DFT results

Crystal; Symmetry; Case; Theory; Remark; Highest phonon wavenumber at q = 0 (without LO–TO splitting) [cm⁻¹]
orthorhombic LaMg2TaN4; Pmn2_1, orthorhombic; -; DFT-r2SCAN; without LO-TO splitting; 839
tetragonal Cd2AsI; I-42d, tetragonal; at 1 GPa; DFT-HSE06; without LO-TO splitting; 252
tetragonal Ir2MnGa; P4/mmm, tetragonal; -; DFT-PBEsol; without LO-TO splitting; 282
tetragonal ZrNbAs; I4/mmm, tetragonal; +0.8% biaxial strain in the (001) plane; HISS; without LO-TO splitting; 293
tetragonal PbSe2; I4/mcm, tetragonal; -0.75% biaxial strain in the (001) plane; DFT-r2SCAN; without LO-TO splitting; 273
orthorhombic TiMoSi2; Pmm2, orthorhombic; -; DFT-PBEsol; without LO-TO splitting; 435
rhombohedral MgHg3ZnTe5; R3m, rhombohedral; at 6 GPa; PET-OMat-S (machine-learned potential); without LO-TO splitting; 300
AlB2-type BaGa2; P6/mmm; -; HSE12s; without LO-TO splitting; 189